Calculated properties

Formula	Space group	System	Method	Remark	Result	observed
Mg3WN4	Pmn2_1	-	r²SCAN	-	Eg (r2SCAN, no SOC) 4.12 eV	-
Ti3GeO8	C222	-	r²SCAN	signs depend on the cell's orientation	piezoelectric charge coefficient d14 0.3 pC/N; piezoelectric charge coefficient d25 5.4 pC/N; piezoelectric charge coefficient d36 3.2 pC/N	-
Cu2PS4	I-42m	-	r²SCAN	-	ε2^inter(3 eV) 1.0; ε2^inter(5 eV) 6.6	-
YAlCO	R-3m	-	M11	-	calculated VBM–CBM gap 6.2 eV	-
MgHf4InC2	P-6m2	-	r²SCAN	-	volume 18 Å³/atom	-
CaPuTiO6	P-31c	-	r²SCAN	-	VB effective density of states at 300 K 1.2e+21 per cm³; splitting between the top valence band and the next same-spin band 0.00 eV; energy distance to the opposite-spin VBM 1.12 eV	-
Y2Cu7Al	P-4m2	Fe_Cu (site 2 of 5), sublattice concentration 1/28	r2SCAN+rVV10	-	mean density of states in a window of roughly ±0.4 eV centred on EF 0.517 states/eV per atom; degree of spin polarisation around EF -5.97 %; max. atomic spin moment ms 2.960 μ_B	-
BaPdPt2Si2	P-3m1	-	r²SCAN	metallic, and in good metals electrons carry most of the heat	bulk modulus divided by modulus of rigidity 2.78; compressional wave velocity 4.08 km s⁻¹; transverse speed of sound 2.01 km s⁻¹; mean sound speed 2.26 km s⁻¹; characteristic Debye temperature Θ 249 K; minimal lattice thermal conductivity (k_min) 0.62 W m⁻¹ K⁻¹	-
NiSnGe	F-43m	-	r²SCAN	-	shear modulus μ 33.2 GPa; Young's modulus 90.3 GPa; Poisson ratio (ν) 0.36; density 7.82 g cm⁻³; bulk modulus (K) 106 GPa; universal anisotropy index A^U 0.15	-
AuInGa2	P4/mmm	cell parameters taken from AuInSn2	HSE06	without LO-TO splitting	highest-frequency Γ mode without LO–TO splitting 108 1/cm	-
TlCu2AsCl6	R-3	-	r2SCAN+rVV10	-	energy above the hull (EAH) 94 meV per atom; energy of cohesion 2.93 eV atom⁻¹; density 4.00 g cm⁻³; heat of formation with spin-orbit effects included -0.757 eV atom⁻¹	-
body-centered tetragonal In(101) on top of rhombohedral CuGaO2(11-20)	-	-	r2SCAN+rVV10	this method failed a lab check: work of separation	ideal work of separation (W_sep) 0.979 J/m^2	-
Lu3InC	Pm-3m	+0.8% biaxial strain in the (110) plane	PBEsol	-	mean density of states in a window of roughly ±0.2 eV centred on EF 0.139 states/eV per atom; strain-induced change in total energy 1.649 meV per atom; average in-plane stress (σxx + σyy)/2 (tensile > 0) 1.703 GPa	-
CaZn3Se3Te	R3m	-	r²SCAN	-	directionally averaged hole effective mass (harmonic mean) 0.318 m_e	-
SrAu3Al2	Cmcm	-	r²SCAN	-	mean Sr Bader volume 20.2 Å^3; mean Au Bader volume 30.2 Å^3; mean Al Bader volume 7.5 Å^3	-
MgNi4Rh	F-43m	-	r²SCAN	-	CIELAB lightness L* 81; a* (CIELAB colour) -1; b* value -1; C* 1	-
HfTaSnSe6	Cm	under 1.5 GPa pressure	HSE06+D3(BJ)	-	calculated VBM–CBM gap 0.0 eV	-
ZrSiO	P4/nmm	(101) surface	r²SCAN	-	surface energy per unit area 1.1 J/m^2	-
Hf5Si3	I4/mcm	-	r²SCAN	-	density 11.11 g cm⁻³; energy of cohesion 6.47 eV atom⁻¹; density of states at the Fermi energy 0.95 per eV per atom	Hf5Si3 (D8_8 hexagonal, P63/mcm): density 10.8 g/cm³ (calculated from lattice constants)
SrIn2(P2O7)2	C2/c	-	HSE06	-	calculated VBM–CBM gap 5.8 eV	-
Nb2Cr3Ir	P6_3/mmc	-	r²SCAN	-	ε2^inter(3 eV) 24; ε2^inter(5 eV) 13	-
ordered GeSSe0.5Te0.5	Pm	+1.5% isotropic strain within the (100) plane	r2SCAN+D3(BJ)	doubtful	strain-induced change in total energy 4.491 meV per atom	-
Ba3LaS4	P2/c	(1 1 0) facet, 11.1 Å thick layer	r2SCAN+SOC	doubtful: it includes the strain energy of another functional's geometry	surface energy per unit area 0.6 J/m^2	-
Pb5(PO4)3I	P6_3/m	-	r²SCAN	-	per-atom electron population of the occupied O(2p) states 5.0; normalized first moment of the occupied O 2p projected density of states about the VBM -3.72 eV; per-atom electron population of the occupied I(5p) states 5.2; normalized first moment of the occupied I 5p projected density of states about the VBM -1.67 eV	-
PtF4	Fdd2	Mn_Pt	r2SCAN with HSE06 band edges	-	acceptor level (0/-) above Ev 2.86 eV	-
La6P2OSe3	C2/m	-	r2SCAN+rVV10	-	volume 26 Å³/atom	-
CuNiRhO4	Imma	-	r2SCAN+U	-	m(Cu) 0.57 μ_B; m(Ni) -1.53 μ_B; m(Rh) 0.45 μ_B	-
Cs3Na2NpS6	C2/m	-	r2SCAN+SOC	-	r2SCAN band gap with spin-orbit coupling 0.36 eV	-
HfTaC2	P4/nmm	(1 0 0) facet, 4.8 Å thick layer	r²SCAN	doubtful: it includes the strain energy of another functional's geometry	surface energy per unit area 3.8 J/m^2	-
La6Ir2O	P2_1/c	(1 0 -1) facet, outermost layer O, subsurface Ir	r²SCAN	-	work function 2.9 eV	-
Ga2AlP2As	I-4m2	under 2 GPa pressure	HSE06	-	calculated smallest valence-to-conduction band gap at the same k-point 2.321 eV	-
C7H6Cu2I2N2	P2_1/c	-	r2SCAN+rVV10	-	per-atom electron population of the occupied Cu(3d) states 9.8; normalized first moment of the occupied Cu 3d projected density of states about the VBM -1.50 eV; per-atom electron population of the occupied C(2p) states 2.6; normalized first moment of the occupied C 2p projected density of states about the VBM -5.65 eV; per-atom electron population of the occupied N(2p) states 3.5; normalized first moment of the occupied N 2p projected density of states about the VBM -6.41 eV	-